Calculated properties

Task: estimate the r2SCAN result for CsTa2O5F (space group Pna2_1, No. 33) (remark: with most of the surface rearranged).
Answer: weighted surface energy γ̄ (Wulff shape) 0.97 J/m^2

Task: estimate the r2SCAN result for the yttrium carbide Y4C5 (space group P2/m, No. 10) (face: (0 1 2)).
Answer: weighted surface energy γ̄ (Wulff shape) 1.21 J/m^2, surface area fraction of the dominant form on the equilibrium crystal shape 43 %, Wulff shape flatness 1.33, elongation of the equilibrium morphology 1.14, degree of sphericity of the equilibrium crystal habit 0.90 and nanoparticle formation energy (size 5 nm) -0.310 eV per atom